Simulation summary

At the r2SCAN with hybrid band edges level, a Nd0.6Ta0.4O1.16N0.5 gate dielectric on GaN (remark: a learned potential made the glass; this method failed a lab check: barrier for electrons; 4f levels left out) shows an electron barrier of 1.151 eV.

According to hybrid DFT (HSE06), Si on B's site in calcite-type ScBO3 (R-3c) has a transition level above valence band (+1/0) of 4.95 eV, a transition level below conduction band (+1/0) of 1.35 eV, a transition level above valence band (0/-1) of 4.97 eV and a transition level below conduction band (0/-1) of 1.33 eV.

At the r2SCAN+rVV10 shifted to the HSE06 gap level, C12H15N5O5 (P-1) shows a refractive index at long wavelengths of 1.81, an electronic permittivity of 3.26, a refractive index at 589 nm of 1.91, a birefringence at long wavelengths of 0.453, a birefringence at 589 nm of 0.630 and an onset of direct absorption at 1 per μm of 2.72 eV.

According to DFT (r2SCAN), a (10-10)-oriented MgZn5Se4Te2 surface (P31m) (slab thickness = 12.4 Å) has a surface ionization energy of 5.90 eV.

According to DFT (r2SCAN), Zr3IrAl3Si2 (P-62m) has a plasma frequency of 2.72 eV, a rms Fermi velocity of 3.02 ×10⁵ m/s, a resistivity times mean free path of 24.1 ×10⁻¹⁶ Ω m², a lowest plasma frequency of 1.85 eV, a highest plasma frequency of 3.06 eV and a resistivity times mean free path along best axis of 20.2 ×10⁻¹⁶ Ω m².

At the PBEsol+D3(BJ) level, TeO3 (R-3c) (-4.5% biaxial strain in the (11-20) plane) shows a static permittivity of 13.7.

According to DFT (r2SCAN), Sc4RhCu2Ag (R-3m) has a width of hyperbolic range of 0.00 eV and a mean interband ε2 from 800 to 2500 nm of 21.

According to DFT (r2SCAN), Nb6AlSb (Pm-3) (on the lattice of Nb6AlGa) has a density of states within about 0.2 eV of the Fermi level of 1.246 states/eV per atom.

At the r2SCAN+rVV10 with HSE06 band edges level, the PbBi2Te4/PtO2 vdW heterojunction (remark: this method failed a lab check: barrier for holes) shows a hole barrier from the lower sheet into the upper of -2.36 eV.

According to hybrid DFT (HSE06), Fr2MnH5 (I4mm) has a theoretical band gap of 3.07 eV.

According to DFT (r2SCAN), CoIn6Sn2 (P-62m) has a mean Bader basin volume (Co) of 16.0 Å³, a mean Bader basin volume (In) of 23.4 Å³ and a mean Bader basin volume (Sn) of 29.2 Å³.

According to r2SCAN+U, CuV2(PO4)3 (R-3c) has a bulk modulus of 137 GPa.

At the r2SCAN with HSE06 band edges level, the point defect Bi_i in antiperovskite Ca3BiN (Pm-3m) (under the most favorable growth conditions for the defect) shows a formation energy with Fermi level at valence band top (charge +3) of 5.42 eV, a formation energy with Fermi level at valence band top (charge +2) of 5.54 eV, a formation energy with Fermi level at valence band top (charge +1) of 5.20 eV, a formation energy with Fermi level at valence band top (charge 0) of 5.04 eV and a formation energy with Fermi level at valence band top (charge -1) of 5.24 eV.

At the r2SCAN+rVV10 level, ordered RuI1.5Br1.5 (Pm) shows an interband ε2 (0.5 eV) of 3.2, an interband ε2 (0.75 eV) of 2.9, an interband ε2 (1 eV) of 1.1, an interband ε2 (1.25 eV) of 1.1, an interband ε2 (1.5 eV) of 3.8 and an interband ε2 (2 eV) of 5.4.

At the hybrid DFT (HSE06) level, C6H5NO2S3 (P2_1/c) shows a theoretical least direct gap of 3.77 eV and a theoretical band gap with spin-orbit coupling of 3.73 eV.

According to DFT (r2SCAN), ScRu2Si (Fm-3m) has a unscreened plasma energy of free electrons of 4.65 eV, a lowest plasmon of 1.46 eV, a width of clear window above plasmon of 0.00 eV, a sunlight absorbed by an opaque piece of 49 %, a daylight through a 10 nm film of 24 % and a mean interband ε2 from 800 to 2500 nm of 19.

According to r2SCAN shifted to the HSE06 gap, Ca2MgRhO6 (P2_1/c) has a theoretical onset above band gap of 0.22 eV, an onset of direct absorption at 10 per μm of 1.87 eV, a direct absorption at 589 nm of 60 per μm and an efficiency of an ideal solar cell 0.5 μm thick by direct absorption of 27.2 %.

According to DFT (r2SCAN), Be6TiGe2O12 (P-1) (temperature: 300) has a lattice thermal conductivity in its best direction at 300 K by the Boltzmann equation in r2SCAN of 26.01 W/(m K), a mean lattice thermal conductivity with one isotope of each element at 300 K by the Boltzmann equation in r2SCAN of 22.39 W/(m K), a share of the heat-carrying phonons' scattering that is by four-phonon collisions at 300 K by the Boltzmann equation in r2SCAN of 3.0 %, a free path beyond which half of the heat is carried at 300 K by the Boltzmann equation in r2SCAN of 126.7 nm, a lattice thermal conductivity along a at 300 K by the Boltzmann equation in r2SCAN of 20.93 W/(m K) and a lattice thermal conductivity along b at 300 K by the Boltzmann equation in r2SCAN of 20.22 W/(m K).

At the DFT (r2SCAN) level, Sc4Pd2ZnGa (R-3m) shows an electrons per atom (filled shells, Ga 4s) of 1.3, a band centre from the Fermi level (filled shells, Ga 4s) of -6.56 eV, an electrons per atom (filled shells, Ga 4p) of 2.8 and a band centre from the Fermi level (filled shells, Ga 4p) of -2.32 eV.

According to r2SCAN+SOC, the point defect Al_Zn in Ba3Au2Zn2P4 (P-3m1) (1 out of 8) (remark: doubtful: it includes the strain energy of another functional's geometry) has a substitution energy of -0.01 eV.

According to r2SCAN+U+rVV10, Cs3W2Cl9 (P6_3/mmc) (300 K) has a frequency below which heat is carried (50%) of 23 cm-1 and a frequency below which heat is carried (90%) of 43 cm-1.

At the r2SCAN+rVV10 level, Sr2CaAs2 (Ibam) (remark: without LO-TO splitting) shows a top optical phonon of 283 cm⁻¹.

At the r2SCAN+rVV10 level, Mg2Pb2As3P (C2) shows a shear modulus of 21 GPa and a Young's modulus of 56 GPa.

At the DFT-PBEsol level, a (010)-oriented CdGePAs surface (Cc) (slab thickness = 16.5 Å) shows a surface ionization energy of 5.13 eV.